First-principles data

Crystal & Space group & Theory & Result \\
\hline
monoclinic copper aluminum sulfide (Cu₂AlS₃) & Cc, monoclinic & r²SCAN & unit-cell volume 434.4 Å³; number of formula units Z 4; volume per atom 18.10 Å³ \\
orthorhombic tantalum zinc nitride (Ta₃ZnN) & Cmcm, orthorhombic & r²SCAN & unit-cell volume 283.0 Å³; number of formula units Z 4 \\
spinel Sc₂MgS₄ & - & HSEsol & unit-cell volume (56 atoms) 1183 Å³; volume per atom 21.12 Å³ \\
tetragonal ZrScSi₂As₂ & P4mm, tetragonal & PET-MAD-S 1.6 (machine-learned potential) & unit-cell volume 109.7 Å³; number of formula units Z 1 \\
triclinic Fr₃NiO₆ & P1̄, triclinic & r²SCAN+U & unit-cell volume (Z = 2) 494.4 Å³; volume per atom 24.72 Å³ \\
tetragonal CaAlLaAg intermetallic & P4mm, tetragonal & BEEF-vdW & unit-cell volume 108.7 Å³; number of formula units Z 1 \\
triclinic sodium neodymium bismuth oxide (Na₁₅Nd₁₂Bi₇O₃₆) & P1, triclinic & r²SCAN+rVV10 & unit-cell volume (70 atoms) 1100 Å³ \\
tetragonal NiPtLa₂B₂N₂ & P4̄m2, tetragonal & SevenNet-0 (machine-learned potential) & unit-cell volume (8 atoms) 110.4 Å³; volume per atom 13.80 Å³ \\
orthorhombic tin oxide (SnO₂) & Ama2, orthorhombic & PBEsol & unit-cell volume 537.4 Å³; number of atoms in the cell 24 \\
monoclinic SiSSe & Pc, monoclinic & PET-OMAD-S+D3(BJ) (machine-learned potential) & unit-cell volume 262.8 Å³; number of formula units Z 4 \\
BaBiSe2F & P4/nmm & WC & unit-cell volume (10 atoms) 265.5 Å³ \\
cubic TiMoCo₂ intermetallic & Fm3̄m, cubic & PBE & unit-cell volume (Z = 4) 215.9 Å³ \\
monoclinic Ba₂Sr₅Ca₃ intermetallic & C2/m, monoclinic & r²SCAN & unit-cell volume 1105 Å³; number of formula units Z 2; volume per atom 55.24 Å³ \\
GaSnBi & I4mm & PET-OMat-S (machine-learned potential) & unit-cell volume (6 atoms) 159.6 Å³ \\
face-centered cubic W & - & GFN1-xTB (tight binding) & unit-cell volume 67.47 Å³; number of atoms in the cell 4 \\
AgInSe2 & P3m1 & PET-OMAD-S (machine-learned potential) & unit-cell volume 110.3 Å³; number of formula units Z 1 \\
orthorhombic scandium aluminum indium telluride (ScAlInTe₄) & Imma, orthorhombic & PBEsol & unit-cell volume 850.3 Å³; number of formula units Z 4 \\
LaNi2SnSi & I4mm & PBE & unit-cell volume 187.5 Å³; number of formula units Z 2; volume per atom 18.75 Å³ \\
rhombohedral BaTeO₃ & R3m, rhombohedral & r²SCAN+rVV10 & unit-cell volume (hexagonal axes) 254.8 Å³; number of atoms in the cell 15 \\
tetragonal PdCaSiN & P4/nmm, tetragonal & TPSS & unit-cell volume (8 atoms) 126.7 Å³ \\
orthorhombic barium beryllium oxide (BaBeO₂) & Cmce, orthorhombic & r²SCAN & unit-cell volume (Z = 8) 416.3 Å³ \\
monoclinic GaIrCaSrO₆ & Cm, monoclinic & SevenNet-l3i5 (machine-learned potential) & unit-cell volume 240.8 Å³; number of formula units Z 2; volume per atom 12.04 Å³ \\
rhombohedral ZnSiN₂ & R3m, rhombohedral & PET-OMat-S (machine-learned potential) & unit-cell volume (hexagonal axes, Z = 3) 129.1 Å³ \\
monoclinic Eu₂Pd₂Ag intermetallic & C2/c, monoclinic & MACE-MPA-0 (machine-learned potential) & unit-cell volume 478.1 Å³; number of atoms in the cell 20; volume per atom 23.91 Å³ \\
monoclinic CuAl₆ intermetallic & C2/m, monoclinic & r²SCAN & unit-cell volume 213.1 Å³; number of atoms in the cell 14; volume per atom 15.22 Å³ \\
tetragonal magnesium lead selenide (Mg₂PbSe₄) & I4̄2m, tetragonal & PET-OMat-S (machine-learned potential) & unit-cell volume 425.1 Å³; number of formula units Z 2; volume per atom 30.36 Å³ \\
trigonal tantalum niobium nitride (TaNb₂N₃) & P3m1, trigonal & PBEsol & unit-cell volume 154.1 Å³; number of formula units Z 2 \\
monoclinic Pd₅Sn intermetallic & C2/m, monoclinic & PBEsol & unit-cell volume (Z = 2) 183.1 Å³ \\
cubic lithium gold silicide (LiAu₂Si) & Fm3̄m, cubic & HSE12s+SOC & unit-cell volume 239.0 Å³; number of atoms in the cell 16 \\
CuSbTe & Pnma & PBEsol & unit-cell volume (12 atoms) 332.3 Å³ \\
hexagonal ScMgTi₂Al₃ intermetallic & P6̄m2, hexagonal & r²SCAN & unit-cell volume (7 atoms) 126.6 Å³; volume per atom 18.09 Å³ \\
hexagonal ScTi₅ intermetallic & P6̄2m, hexagonal & PBEsol & unit-cell volume 105.8 Å³; number of formula units Z 1 \\